First-principles data

With AM05, we obtain for intermetallic Ta2TiWCo8 (P-4m2) (remark: doubtful: it includes the strain energy of another functional's geometry) a heat of formation of -0.18 eV/atom.
With DFT-r2SCAN, we obtain for the rubidium barium iodide RbBaI3 (R-3) a heat of formation of -1.92 eV/atom.